Rb4ClBr3 (Pm-3m), +2.4% uniaxial strain along [110], other dimensions held
functional: PBEsol+D3(BJ)
remark: without LO-TO splitting
top zone-centre optical mode: 113 cm^-1

PdNi2Ga (P4/mmm)
functional: HSEsol
remark: without LO-TO splitting
top zone-centre optical mode: 254 cm^-1

Ti2Rh2Co3Ni (Fmmm)
functional: PBEsol
remark: without LO-TO splitting
top zone-centre optical mode: 293 cm^-1

cubic spinel CoFe2O4
functional: r2SCAN+U
remark: without LO-TO splitting
top zone-centre optical mode: 659 cm^-1
measured: highest zone-centre phonon = 696 cm⁻¹ (single crystal, 298 K, highest Raman-active mode, Raman spectroscopy)

ZnY2GeO6 (R-3)
functional: r2SCAN
remark: without LO-TO splitting
top zone-centre optical mode: 718 cm^-1

Cd3Be2S4Se (R3m)
functional: r2SCAN
remark: without LO-TO splitting
top zone-centre optical mode: 627 cm^-1

PbBiSe2F (P4/nmm)
functional: SevenNet-l3i5 (machine-learned potential)
remark: without LO-TO splitting
top zone-centre optical mode: 264 cm^-1

ordered Zr0.5Ti0.5N (Pmmn)
functional: PET-OMAD-S (machine-learned potential)
remark: without LO-TO splitting
top zone-centre optical mode: 557 cm^-1